Simulation summary

[r2SCAN+rVV10] Ca2S [R-3m]: E above hull = 61 meV/atom, cohesive energy E_c = 4.10 eV per atom, D(E_F) = 0.37 per eV per atom, γ_band = 2.58 mJ/(mol K²), crystal density = 2.10 g/cm³
[r²SCAN] hexagonal CaRh2Al9 [P6/mmm]: E above hull = 58 meV/atom, cohesive energy E_c = 4.32 eV per atom, D(E_F) = 0.13 per eV per atom, γ_band = 3.7 mJ/(mol K²), crystal density = 3.68 g/cm³
[r²SCAN] hexagonal W2Co3Rh3 [P-6m2]: E above hull = 86 meV/atom, cohesive energy E_c = 5.87 eV per atom, D(E_F) = 0.56 per eV per atom, γ_band = 10.56 mJ/(mol K²), crystal density = 13.59 g/cm³, heat of formation with spin-orbit effects included = -0.055 eV per atom
[r2SCAN+rVV10] RbPdAs [C2/m]: E above hull = 38 meV/atom, cohesive energy E_c = 3.27 eV per atom, D(E_F) = 0.36 per eV per atom, γ_band = 2.52 mJ/(mol K²), crystal density = 5.66 g/cm³
[r2SCAN+rVV10] monoclinic Hg3Se2S [Cc]: E above hull = 32 meV/atom, cohesive energy E_c = 2.00 eV per atom, D(E_F) = 0.006 per eV per atom, γ_band = 0.090 mJ/(mol K²), crystal density = 7.88 g/cm³, heat of formation with spin-orbit effects included = -0.230 eV per atom
[r²SCAN] tetragonal Pd14GaSn [P4/mmm]: E above hull = 19 meV/atom, cohesive energy E_c = 4.22 eV per atom, D(E_F) = 0.87 per eV per atom, γ_band = 33.0 mJ/(mol K²), crystal density = 11.52 g/cm³, heat of formation with spin-orbit effects included = -0.248 eV per atom
[r²SCAN] triclinic FeRu4Ir7 [P-1]: E above hull = 36 meV/atom, cohesive energy E_c = 6.68 eV per atom, D(E_F) = 0.94 per eV per atom, γ_band = 26.6 mJ/(mol K²), crystal density = 18.07 g/cm³, heat of formation with spin-orbit effects included = -0.045 eV per atom
[r²SCAN] tetragonal Sr2Au3In4Ga [P-4m2]: E above hull = 29 meV/atom, cohesive energy E_c = 3.21 eV per atom, D(E_F) = 0.42 per eV per atom, γ_band = 9.8 mJ/(mol K²), crystal density = 8.64 g/cm³, heat of formation with spin-orbit effects included = -0.590 eV per atom
[r²SCAN] La2Cu4GaSn3 [P-4m2]: E above hull = 0.0 meV/atom, cohesive energy E_c = 4.11 eV per atom, D(E_F) = 0.38 per eV per atom, γ_band = 8.9 mJ/(mol K²), crystal density = 7.71 g/cm³, heat of formation with spin-orbit effects included = -0.508 eV per atom
[r²SCAN] hexagonal Nb7Ru6B8 [P6/m]: E above hull = 0.0 meV/atom, cohesive energy E_c = 6.97 eV per atom, D(E_F) = 0.39 per eV per atom, γ_band = 19.3 mJ/(mol K²), crystal density = 9.08 g/cm³
[r²SCAN] tetragonal SrMnRuAs2 [I-4m2]: E above hull = 104 meV/atom, cohesive energy E_c = 4.16 eV per atom, D(E_F) = 0.44 per eV per atom, γ_band = 5.25 mJ/(mol K²), crystal density = 6.52 g/cm³
[r²SCAN] tetragonal VPdPt2 [P4/mmm]: E above hull = 15 meV/atom, cohesive energy E_c = 5.49 eV per atom, D(E_F) = 0.98 per eV per atom, γ_band = 9.24 mJ/(mol K²), crystal density = 15.46 g/cm³, heat of formation with spin-orbit effects included = -0.444 eV per atom
[r²SCAN] cubic FeCoAlGe [F-43m]: E above hull = 160 meV/atom, cohesive energy E_c = 4.35 eV per atom, D(E_F) = 0.19 per eV per atom, γ_band = 1.84 mJ/(mol K²), crystal density = 7.72 g/cm³
[r²SCAN] monoclinic Ag3CuF7 [Cm]: E above hull = 47 meV/atom, cohesive energy E_c = 3.11 eV per atom, D(E_F) = 0.17 per eV per atom, γ_band = 4.3 mJ/(mol K²), crystal density = 5.82 g/cm³
[r2SCAN+rVV10] monoclinic Hg2BF4 [Cm]: E above hull = 24 meV/atom, cohesive energy E_c = 3.79 eV per atom, D(E_F) = 0.06 per eV per atom, γ_band = 0.98 mJ/(mol K²), crystal density = 6.35 g/cm³, heat of formation with spin-orbit effects included = -2.152 eV per atom
[r²SCAN] tetragonal Ta5Cr4Fe [P4/mmm]: E above hull = 66 meV/atom, cohesive energy E_c = 5.80 eV per atom, D(E_F) = 0.64 per eV per atom, γ_band = 15.0 mJ/(mol K²), crystal density = 13.21 g/cm³, heat of formation with spin-orbit effects included = 0.030 eV per atom